First-principles data

When ordered Zn0.25Hg0.75Se [P-43m] is calculated with PBEsol, the unit cell volume is 216.6 Å³ and the number of atoms in the cell is 8.

When Nb2TiC3 [P-3m1] is calculated with vdW-DF2, the unit cell volume (6 atoms) is 69.80 Å³.

When Sc3AlO6 (scandium aluminum oxide) [Pna2_1] is calculated with HSE06, the unit cell volume (Z = 4) is 462.0 Å³ and the volume per atom is 11.55 Å³.

We ran r2SCAN on LaNiTeO6 [P312] and found that its unit cell volume (Z = 1) is 118.3 Å³.

When intermetallic Nb2Ru [I4/mmm] is calculated with rMS-RPBEl, the unit cell volume (6 atoms) is 98.77 Å³ and the volume per atom is 16.46 Å³.

When AgHg6InSi4O4F24 [P1] is calculated with r2SCAN, the unit cell volume (40 atoms) is 485.2 Å³.

When SrAlTcO5 [C2/c] is calculated with r2SCAN, the unit cell volume (32 atoms) is 409.9 Å³.

We ran r2SCAN+rVV10 on Pb2GeSiO8 [C2/m] and found that its unit cell volume is 265.2 Å³ and its number of formula units Z is 2.

When Nb6AuSb (niobium gold antimonide) [Pm-3] is calculated with r2SCAN, the unit cell volume (8 atoms) is 145.0 Å³.

When ZrSn2Se6 [C2/m] is calculated with rev-vdW-DF2, the unit cell volume (18 atoms) is 472.4 Å³.

We ran PBE on LiAsSe2 [R-3m] and found that its unit cell volume (hexagonal axes, Z = 3) is 252.5 Å³.

We ran r2SCAN on BiPdTe (bismuth palladium telluride) [P2_13] and found that its unit cell volume is 304.1 Å³, its number of atoms in the cell is 12 and its volume per atom is 25.34 Å³.

When ZrSnS2Te2 [P3m1] is calculated with LDA, the unit cell volume (6 atoms) is 152.9 Å³ and the volume per atom is 25.48 Å³.

We ran rev-vdW-DF2 on NbRe2S2Se4 [P3m1] and found that its unit cell volume (9 atoms) is 180.0 Å³.

We ran r2SCANh on Pb8HfZr4Ti3O24 [I4mm] and found that its unit cell volume is 1101 Å³, its number of atoms in the cell is 80 and its volume per atom is 13.76 Å³.

When ordered In0.6Al0.4N [R3m] is calculated with PBEsol, the unit cell volume (hexagonal axes, 30 atoms) is 402.9 Å³.